MoC (NaCl type, Fm-3m, 8 atoms per cell) | measured | unit cell volume 78.51 Å³
MgTiO3 (E2_2, R-3, hexagonal axes, 30 atoms per cell) | measured | unit cell volume 307.7 Å³